DFT results

When CaPdBi2O6 [R3] is calculated with WC, the volume of the unit cell (hexagonal axes, 30 atoms) is 418.0 Å³ and the volume per atom is 13.93 Å³.
We ran MS2 on zinc-blende ZnS [F-43m] and found that its unit-cell volume is 157.0 Å³, its number of atoms in the cell is 8 and its volume per atom is 19.63 Å³.
We ran PET-OMat-S (machine-learned potential) on NaCrSe2 [R-3m] and found that its conventional cell volume (hexagonal axes) is 253.6 Å³, its number of formula units Z is 3 and its volume per atom is 21.13 Å³.
When In₂AuLa₆ [P6̄2m] is calculated with r²SCAN+SOC, the unit cell volume is 291.0 Å³ and the number of formula units Z is 1.
When Be₂GeSiN₄ [I4̄2m] is calculated with DFT-r2SCAN, the unit-cell volume is 139.5 Å³ and the number of atoms in the cell is 16.
When Co₂NiFeZr₈ [P422] is calculated with PET-OMat-S (machine-learned potential), the cell volume is 222.9 Å³, the number of formula units Z is 1 and the volume per atom is 18.57 Å³.
When CdErRbCl₆ [P312] is calculated with r²SCAN+rVV10, the unit cell volume (9 atoms) is 300.5 Å³.
We ran BLYP on Co2Si [Pnma] and found that its unit cell volume is 134.2 Å³ and its number of atoms in the cell is 12.
When Rb3PuCl6 [P21/c] is calculated with r²SCAN+rVV10, the unit-cell volume (20 atoms) is 678.4 Å³.
We ran DFT-r2SCAN on Nb₃Ta₄ [R3̄m] and found that its volume of the conventional unit cell (hexagonal axes) is 378.4 Å³ and its number of atoms in the cell is 21.
We ran DFT-r2SCAN on Au₂MgSc [P4/mmm] and found that its unit cell volume (Z = 1) is 74.20 Å³ and its volume per atom is 18.55 Å³.
We ran DFT-PBEsol on Cu₄CdMgP₄ [C2/m] and found that its conventional cell volume (20 atoms) is 314.9 Å³ and its volume per atom is 15.75 Å³.